Simulation summary

Formula, Symmetry, Functional, Result
GaAl2N3, Cm, PBE, conventional cell volume (Z = 4) 264.1 Å³
Ta8C5, R-3m, PET-MAD-S 1.6 (machine-learned potential), conventional cell volume (hexagonal axes) 510.9 Å³; number of atoms in the cell 39; volume per atom 13.10 Å³
NbTe5, Cmcm, r²SCAN+rVV10, conventional cell volume (Z = 4) 774.2 Å³
Na2FBr, P4/mmm, PET-MAD-S 1.6 (machine-learned potential), conventional cell volume 82.18 Å³; number of formula units Z 1
antifluorite Rh2P, -, PBEsol, conventional cell volume (12 atoms) 164.8 Å³
Co6PtNi, P-6m2, MACE-MPA-0 (machine-learned potential), conventional cell volume 92.83 Å³; number of formula units Z 1
TiAgPt2, P-6m2, PBEsol, conventional cell volume (Z = 1) 61.85 Å³
In4Al2B2Sb7As, Imm2, MACE-MPA-0 (machine-learned potential), conventional cell volume 928.3 Å³; number of formula units Z 2
Cd2SnSSe2, P3m1, HSE06, conventional cell volume 182.5 Å³; number of formula units Z 1; volume per atom 30.41 Å³
Ga5Al2N5AsP, Cm, r²SCAN, conventional cell volume 379.9 Å³; number of atoms in the cell 28; volume per atom 13.57 Å³
stannite Cu2CdSiTe4, -, HSE06+D3, conventional cell volume 428.2 Å³; number of formula units Z 2
GeHfO2S, P4/mmm, r²SCAN, conventional cell volume 83.03 Å³; number of atoms in the cell 5
ThFe2AlC, Cmcm, r²SCAN, conventional cell volume (20 atoms) 311.4 Å³
TmFePd6, P4/mmm, r²SCAN, conventional cell volume (Z = 1) 124.2 Å³
Pb4PuTe5, I4/mmm, r²SCAN+rVV10, conventional cell volume 679.8 Å³; number of formula units Z 2; volume per atom 33.99 Å³
GaAlO3, R3, PBE, "conventional cell volume (hexagonal axes, 30 atoms) 297.9 Å³"
Ta2PdRu5Si4, I4/mmm, HISS, conventional cell volume (24 atoms) 321.7 Å³; volume per atom 13.41 Å³
Cs6Cu2SO, P-3m1, PBEsol, conventional cell volume (Z = 1) 455.8 Å³
PbCd2Se2Te, P3m1, PBEsol, conventional cell volume (6 atoms) 154.4 Å³; volume per atom 25.74 Å³
YRuZn4, F-43m, PBEsol, conventional cell volume (24 atoms) 361.8 Å³
NbSiC2, P63mc, PET-OMAD-S (machine-learned potential), conventional cell volume (Z = 2) 97.51 Å³; volume per atom 12.19 Å³
Y3CBi, Cmmm, r²SCAN+rVV10, conventional cell volume (Z = 4) 480.8 Å³
NaHoF4, P3, r²SCAN+rVV10, conventional cell volume (18 atoms) 208.6 Å³
Sc4Ag4Al3In, Imm2, r²SCAN+SOC, conventional cell volume 463.1 Å³; number of atoms in the cell 24